Q: What does r2SCAN give for hexagonal lithium calcium borate (LiCaBO<sub>3</sub>) [P-6]?
A: The ρ<sub>calc</sub> is 2.65 g/cc, the E<sub>hull</sub> (compound itself excluded from the hull) is 19 meV/atom and the cohesive energy of the solid is 5.92 eV/atom.

Task: estimate the HSE06 result for orthorhombic Ca<sub>2</sub>BCF<sub>3</sub> [Pcca].
Answer: calculated electronic band gap 1.71 eV